Calculated properties

MnCr2VO6 in P1
functional: r2SCAN+U shifted to the HSE06 gap
RI at 589 nm (43° from the c axis): 2.91
RI at 589 nm (52° from the c axis): 3.21
RI at 589 nm (vibration direction 25° from b): 3.26

green phase Y211, at 600 K
functional: r2SCAN
cubic force at classical thermal amplitudes (% of harmonic): 20
four-phonon percentage of the total scattering rate of heat-carrying phonons: 11
100 × κC/(κP + κC): 31